DFT results

Within DFT-r2SCAN, K3Na2HgF9 (space group P-3m1) is found to have a magnetic polarization J of 0.095 T.
Ti4Mn3Cu (space group P4/mmm) was studied in DFT-r2SCAN, where its magnetic polarization J equals 0.20 T and its spin polarization P at the Fermi energy equals -31 %.
Within r2SCAN+rVV10, PaP2O6F2 (space group P-3m1) is found to have a magnetic polarization J of 0.077 T.
Within DFT-r2SCAN, FeCoPt3 (space group P21/m) is found to have a magnetic polarization J of 1.07 T and a spin polarization P at the Fermi energy of -22 %.
Rb3CeNp2S6 (space group C2/m) was studied in r2SCAN+rVV10, where its magnetic polarization J equals 0.30 T.
V2CrCo (space group P4/mmm) was studied in DFT-r2SCAN, where its magnetic polarization J equals 0.29 T and its spin polarization P at the Fermi energy equals 75 %.
Within r2SCAN+rVV10, Cr3TiTe8 (space group R-3m) is found to have a magnetic polarization J of 0.27 T and a spin polarization P at the Fermi energy of 32 %.
Within DFT-r2SCAN, Sr8TlIn2 (space group C2/m) is found to have a magnetic polarization J of 0.025 T and a spin polarization P at the Fermi energy of 90 %.
Within r2SCAN+rVV10, Fr2AmBr4 (space group I4/mmm) is found to have a magnetic polarization J of 0.26 T.
Within DFT-r2SCAN, ScZr2Zn (space group P4mm) is found to have a magnetic polarization J of 0.071 T and a spin polarization P at the Fermi energy of -13 %.
Within r2SCAN+U, Fe17InO24 (space group Imm2) is found to have a magnetic polarization J of 0.74 T.
RbBeTiTe3 (space group P21/m) was studied in r2SCAN+rVV10, where its magnetic polarization J equals 0.064 T and its spin polarization P at the Fermi energy equals 100 %.
CoPd9Au2 (space group P4/mmm) was studied in DFT-r2SCAN, where its magnetic polarization J equals 0.29 T and its spin polarization P at the Fermi energy equals -40 %.
Within DFT-r2SCAN, Fe3Pd12Ga (space group P4/mmm) is found to have a magnetic polarization J of 0.68 T and a spin polarization P at the Fermi energy of -47 %.
Within DFT-r2SCAN, Ni2CuAu (space group I-4m2) is found to have a magnetic polarization J of 0.29 T and a spin polarization P at the Fermi energy of -71 %.
Within DFT-r2SCAN, Sc5CoZn4 (space group P4/mmm) is found to have a magnetic polarization J of 0.030 T and a spin polarization P at the Fermi energy of 6 %.